Simulation summary

Compound, Symmetry, Method, R(450 nm) [%], R(550 nm) [%], R(633 nm) [%], R(650 nm) [%]
Ti5Nb2Mo5, C2/m, DFT-r2SCAN, 55, 56, 60, 61
Y2CuAu3Al4, P-4m2, DFT-r2SCAN, 46, 43, 61, 63
Ni2AuIn, I-4m2, DFT-r2SCAN, 46, 50, 57, 58
SrFeF6, R-3m, r²SCAN+U, 4, 9, 8, 8
Li2PtGa2, R-3m, DFT-r2SCAN, 44, 62, 61, 62
Ag2Zn3Ga8, Cmmm, DFT-r2SCAN, 79, 80, 82, 82
Sr2Zn3Al5, Ibam, DFT-r2SCAN, 57, 55, 56, 56
YAuZnIn, F-43m, DFT-r2SCAN, 60, 62, 70, 72
KNi2P2, C2/m, DFT-r2SCAN, 40, 46, 50, 50
Ta6RhPt, Pm-3, DFT-r2SCAN, 70, 63, 63, 63
ScNi6Ge4, P-6m2, DFT-r2SCAN, 45, 50, 54, 54
TiPt2Zn2, C2/m, DFT-r2SCAN, 53, 55, 55, 56
Sr2PtIn, Amm2, DFT-r2SCAN, 43, 45, 48, 50
PtSc6S4, Cmcm, DFT-r2SCAN, 31, 46, 54, 55
ordered Cs0.5Na0.5N2, I4_1/amd, DFT-r2SCAN, 1, 43, 57, 58
Ni4ZnB, Immm, DFT-r2SCAN, 50, 61, 65, 66